Formula; Symmetry; Method; Remark; Result
RuPS; P21/c; HSE06+SOC; -; "undoped conductivity over relaxation time (best conducting, 600 K) 0.00011 ×10¹⁸ per Ω m s; undoped conductivity over relaxation time (best conducting, 900 K) 0.010 ×10¹⁸ per Ω m s; undoped conductivity over relaxation time (second, 600 K) 4e-05 ×10¹⁸ per Ω m s; undoped conductivity over relaxation time (second, 900 K) 0.0043 ×10¹⁸ per Ω m s; undoped conductivity over relaxation time (third, 600 K) 3.5e-05 ×10¹⁸ per Ω m s; undoped conductivity over relaxation time (third, 900 K) 0.0042 ×10¹⁸ per Ω m s"
LiBa2Si3; Fddd, No. 70; HSE06+SOC; -; "undoped conductivity over relaxation time (c, 300 K) 0.0032 ×10¹⁸ per Ω m s; undoped conductivity over relaxation time (c, 600 K) 0.26 ×10¹⁸ per Ω m s; undoped conductivity over relaxation time (c, 900 K) 1.3 ×10¹⁸ per Ω m s"
Ag2GeP2; I-42d, No. 122; HSE06+SOC; -; "undoped conductivity over relaxation time (a, 300 K) 0.025 ×10¹⁸ per Ω m s; undoped conductivity over relaxation time (a, 600 K) 0.38 ×10¹⁸ per Ω m s; undoped conductivity over relaxation time (a, 900 K) 1.2 ×10¹⁸ per Ω m s; undoped conductivity over relaxation time (c, 300 K) 0.033 ×10¹⁸ per Ω m s; undoped conductivity over relaxation time (c, 600 K) 0.43 ×10¹⁸ per Ω m s; undoped conductivity over relaxation time (c, 900 K) 1.2 ×10¹⁸ per Ω m s"
Co2PdNb4Se12; C2/m, No. 12; r²SCAN+SOC; The undoped crystal's own electrons and holes change the coefficient by 10 μV/K or more up to 10²⁰ per cm³ at 300 K, up to 10²¹ at 600 K and up to 10²¹ at 900 K, and the second set's often at heavier doping and lower temperature too. Those values, of which some even have their sign reversed, hang on the overlap, and on giving electrons and holes the same relaxation time. r2SCAN can close a real gap; "undoped conductivity over relaxation time (600 K) 21 ×10¹⁸ per Ω m s; undoped conductivity over relaxation time (900 K) 23 ×10¹⁸ per Ω m s"
Tl3SbS3; R3m; HSE06+SOC; -; "undoped conductivity over relaxation time (a, 900 K) 0.00048 ×10¹⁸ per Ω m s; undoped conductivity over relaxation time (c, 900 K) 0.00080 ×10¹⁸ per Ω m s"
NiHg4; Im-3m, No. 229; r²SCAN+SOC; The undoped crystal's own electrons and holes change the coefficient by 10 μV/K or more up to 10²¹ per cm³ at 300 K, up to 10²¹ at 600 K and up to 10²¹ at 900 K, and the second set's often at heavier doping and lower temperature too. Those values hang on the overlap, and on giving electrons and holes the same relaxation time; "undoped conductivity over relaxation time (300 K) 260 ×10¹⁸ per Ω m s; undoped conductivity over relaxation time (600 K) 250 ×10¹⁸ per Ω m s; undoped conductivity over relaxation time (900 K) 250 ×10¹⁸ per Ω m s"
AgZnGaSe3; Cm, No. 8; HSE06+SOC; -; "undoped conductivity over relaxation time (best conducting, 900 K) 0.0090 ×10¹⁸ per Ω m s; undoped conductivity over relaxation time (second, 900 K) 0.0055 ×10¹⁸ per Ω m s; undoped conductivity over relaxation time (third, 900 K) 0.0047 ×10¹⁸ per Ω m s"
Cu2ZnGeSe2S2; Fmm2, No. 42; r²SCAN+SOC; The undoped crystal's own electrons and holes change the coefficient by 10 μV/K or more up to 10¹⁸ per cm³ at 600 K and up to 10¹⁹ at 900 K, and the second set's often at heavier doping and lower temperature too. Those values, of which some even have their sign reversed, hang on the gap, and on giving electrons and holes the same relaxation time. r2SCAN usually makes a gap too narrow. HSE06 gives these bands a gap of 1.13 eV; "undoped conductivity over relaxation time (300 K) 0.00059 ×10¹⁸ per Ω m s; undoped conductivity over relaxation time (600 K) 0.081 ×10¹⁸ per Ω m s; undoped conductivity over relaxation time (900 K) 0.58 ×10¹⁸ per Ω m s"